cubic CaDyS2 (#227) / DFT (r2SCAN) / formation energy from the elements -2.35 eV/atom
KPb2BiO6 (C2/m) / r²SCAN+rVV10 / formation energy from the elements -1.15 eV/atom
wurtzite ZnSe (P63mc) / DFT (r2SCAN) (remark: doubtful: it includes the strain energy of another functional's geometry) / formation energy from the elements -0.84 eV/atom; vs measured: ZnSe (F-43m): formation enthalpy = -163 kJ/mol (298 K)
orthorhombic lithium hexafluorostannate (#71) / DFT (PBE) / formation energy from the elements -2.73 eV/atom
rhombohedral zinc silicon nitride (#160) / DFT (PBEsol) / formation energy from the elements -0.62 eV/atom
orthorhombic BeBCN3 (#36) / DFT (r2SCAN) / formation energy from the elements -0.81 eV/atom
cubic AcRhBi (#216) / r²SCAN+rVV10 / formation energy from the elements -0.70 eV/atom
tetragonal Li2EuNb2O7 (#139) / DFT (r2SCAN) / formation energy from the elements -2.92 eV/atom
tetragonal HfSiC2 (#115) / AM05 / formation energy from the elements 0.04 eV/atom
monoclinic K4OBr2 (#12) / r²SCAN+rVV10 / formation energy from the elements -1.60 eV/atom
rhombohedral ordered USe0.5S0.5 (#166) / DFT (r2SCAN) / formation energy from the elements -1.60 eV/atom
Mo2O5 (P-1) / r²SCAN+rVV10 / formation energy from the elements -2.01 eV/atom